DFT results

[PET-OMat-S (machine-learned potential)] Rh5Cu (P4/mmm, tetragonal), under 16 GPa: lowest optical phonon at the zone centre (negative if imaginary) = 102.4 cm⁻¹
[HSE] In6P2AsSb3 (Pmm2), neutral Sb vacancy (site 3 of 3), 24-atom cell: calculated widest gap near the Fermi level = 0.213 eV, calculated gap between filled and empty levels = 0.000 eV
[r2SCAN shifted to the HSE06 gap] Dy2O3 (Ia-3, cubic) (remark: 4f levels left out): refractive index at long wavelengths = 1.90, electronic permittivity = 3.62, refractive index at 589 nm = 1.93, Abbe number = 45, onset of direct absorption at 1 per μm = 5.53 eV, calculated onset above band gap = 0.04 eV; vs measured: refractive index 1.9757 (cubic, single crystal, at 589 nm, 298 K); Dy2O3 (Ia-3): electronic permittivity 3.42 (optical region, evaporated thin film)
[HSE] ordered Hf0.125Zr0.25Ti0.625N (R3m, rhombohedral): density of states within about 0.4 eV of the Fermi level = 0.317 states/eV per atom